Calculated properties

crystal  symmetry  system  observed  method  result
B2 ScAg  -  +3% uniaxial strain along [001]  -  PBEsol  lowest q = 0 optical phonon frequency ν_opt (minus sign if imaginary) 165.6 1/cm
In1 Na1 O2  R3̄m, no. 166  -  -  PBEsol  lowest q = 0 optical phonon frequency ν_opt (minus sign if imaginary) 146.6 1/cm; direction-averaged lattice contribution to the thermal conductivity at 300 K 10.18 W/m-K; κ_lat ⊥ c at 300 K 12.91 W/m-K; lattice thermal conductivity (κxx + κyy + κzz)/3 at 300 K with one isotope per element 10.19 W/m-K
zinc-blende ZnO  -  -3% uniaxial strain along [111]  -  PET-OMat-S (machine-learned potential)  lowest q = 0 optical phonon frequency ν_opt (minus sign if imaginary) 369.3 1/cm
naquite (FeSi)  -  -  thermal conductivity 10.1 W/(m K) (293 K)  PBEsol  lowest q = 0 optical phonon frequency ν_opt (minus sign if imaginary) 212.6 1/cm; direction-averaged lattice contribution to the thermal conductivity at 300 K 23.46 W/m-K; lattice thermal conductivity (κxx + κyy + κzz)/3 at 300 K with one isotope per element 24.01 W/m-K